First-principles data

MgCrON [P4/mmm] by r²SCAN => total solar absorptance of an opaque surface 75 %, VLT (10 nm film) 60 %, width of the photon-energy range with hyperbolic dispersion 0.05 eV, mean ε2 over 800–2500 nm (interband only, no Drude term) 2.2
Bi2SbTe3 [#164] by r²SCAN+rVV10 => total solar absorptance of an opaque surface 34 %, VLT (10 nm film) 7 %, width of the photon-energy range with hyperbolic dispersion 0.00 eV, mean ε2 over 800–2500 nm (interband only, no Drude term) 30